DFT results

With r²SCAN, we obtain for Y3Pd3Zn2Cd [Amm2] a mean nearest-neighbour (NN) distance of cadmium for a coordination number of 4 of 2.813 Å.